{"compound": "W18ReS35", "space_group": "P3m1", "method": "r2SCAN+rVV10", "magnetic moment [μB per formula unit]": 0.00}
{"compound": "Na2Pt3Ge", "space_group": "R-3m", "method": "r2SCAN meta-GGA", "total magnetic moment [μB/formula unit]": 0.00}
{"compound": "Ba2Mg6Pb3", "space_group": "P-62m", "method": "r2SCAN meta-GGA", "total spin moment [μB per formula unit]": 0.00}
{"compound": "Co18Ge17B", "space_group": "Cm", "method": "r2SCAN meta-GGA", "net moment per formula unit [μB]": 0.00}
{"compound": "SrAg2Ge2", "space_group": "I4/mmm", "method": "r2SCAN meta-GGA", "total spin moment per formula unit [μB]": 0.00}
{"compound": "Ti3Co2Al", "space_group": "P4/mmm", "method": "DFT (PBEsol)", "total spin moment [μB/formula unit]": 0.49}
{"compound": "Lu2Be17", "space_group": "R-3m", "method": "r2SCAN meta-GGA", "net magnetic moment [μB per formula unit]": 0.00}
{"compound": "rocksalt LuTe", "space_group": "Fm-3m", "method": "r2SCAN+rVV10", "magnetic moment [μB/formula unit]": 0.00}
{"compound": "Cd6BeCoCr16S32", "space_group": "P3m1", "method": "HSE06 hybrid DFT", "remark": "the magnetic order is undecided", "magnetic moment per formula unit [μB]": 45.00}
{"compound": "SrGa2AsH2", "space_group": "Cm", "method": "r2SCAN meta-GGA", "net moment [μB/formula unit]": 0.00}
{"compound": "Ag2(HF)2(HF2)F2", "space_group": "C2/c", "method": "r2SCAN meta-GGA", "total spin moment [μB/formula unit]": 1.00}
{"compound": "CoZn", "space_group": "P-6m2", "method": "SCAN", "net moment [μB/formula unit]": 1.75}
{"compound": "MgHfWN4", "space_group": "P4122", "method": "r2SCAN meta-GGA", "total spin moment [μB/formula unit]": 0.00}
{"compound": "MnRh2Al4", "space_group": "R-3m", "method": "r2SCAN meta-GGA", "total spin moment [μB per formula unit]": 0.00}
{"compound": "γ′-Ni3Al", "method": "DFT (PBE)", "magnetic moment per formula unit [μB]": 0.72}
{"compound": "Sr2SnTe3", "space_group": "Imm2", "method": "r2SCAN meta-GGA", "total magnetic moment per formula unit [μB]": 0.00}
{"compound": "Ti3Mn", "space_group": "Fm-3m", "method": "r2SCAN meta-GGA", "magnetic moment [μB/formula unit]": 1.27}
{"compound": "K2Cd2SnAs", "space_group": "P4mm", "method": "r2SCAN meta-GGA", "net magnetic moment [μB per formula unit]": 0.00}
{"compound": "NiTi11O24", "space_group": "Pmmm", "method": "r2SCAN meta-GGA", "net moment [μB/formula unit]": 0.00}
{"compound": "Na4Si5N8", "space_group": "C2", "method": "r2SCAN meta-GGA", "net magnetic moment [μB/formula unit]": 0.00}
{"compound": "Y3NiSi3", "space_group": "Imm2", "method": "r2SCAN meta-GGA", "magnetic moment [μB per formula unit]": 0.79}
{"compound": "HoAuCd", "space_group": "P-62m", "method": "r2SCAN meta-GGA", "remark": "4f moments left out", "total magnetic moment per formula unit [μ_B]": 0.00}
{"compound": "InGeI4F2", "space_group": "P3", "method": "r2SCAN+rVV10", "total spin moment per formula unit [μB]": 0.00}
{"compound": "SrEuVO2Br2", "space_group": "I4mm", "method": "r2SCAN+U", "magnetic moment [μB per formula unit]": 7.0}
{"compound": "LuSBr", "space_group": "Pmmn", "method": "optB86b-vdW", "magnetic moment per formula unit [μB]": 0.00}
{"compound": "PuCl2F2", "space_group": "Cmmm", "method": "r2SCAN+rVV10", "M_tot [μB per formula unit]": 4.0}
{"compound": "RbRuF6", "space_group": "R-3m", "method": "DFT (PBEsol)", "remark": "other calculations of this phase find no net moment", "total magnetic moment per formula unit [μB]": 3.00}
{"compound": "Li8PbO6", "space_group": "R-3", "method": "r2SCAN meta-GGA", "net moment [μB/formula unit]": 0.00}
{"compound": "V3MnPd12", "space_group": "P4/mmm", "method": "r2SCAN meta-GGA", "total spin moment per formula unit [μB]": 1.37}
{"compound": "KMgAsO4", "space_group": "Pna21", "method": "r2SCAN meta-GGA", "net moment [μB/formula unit]": 0.00}
{"compound": "HfZrNi", "space_group": "P42/mcm", "method": "DFT (PBE)", "net moment [μB/formula unit]": 0.00}
{"compound": "Hf4Cu3Sb", "space_group": "I4/mmm", "method": "r2SCAN meta-GGA", "total magnetic moment [μB/formula unit]": 0.00}